According to r2SCAN+D3(BJ), wurtzite ZnTe has a cell volume of 111.2 Å³, a number of atoms in the cell of 4 and a volume per atom of 27.80 Å³.
According to GGA-PBEsol, MgZnO₂ [C222, #21] has a cell volume of 283.8 Å³ and a number of formula units Z of 6.
At the CHGNet 0.3.0 (machine-learned potential) level, rutile-type ZrO₂ shows a cell volume (Z = 2) of 79.99 Å³.
At the SCAN level, B₄NPAs₂ [P4̄m2, #115] shows a cell volume (Z = 1) of 88.48 Å³ and a volume per atom of 11.06 Å³.